crystal  space group  case  theory  binding energy of a single interstitial O atom [eV]  change in cell volume induced by one extra oxygen atom [Å³]  change in the cell's net magnetic moment due to a single oxygen interstitial [μB]
Lu2ZrO5  Cmcm  interstitial O  r2SCAN  -0.07  1.0  0.00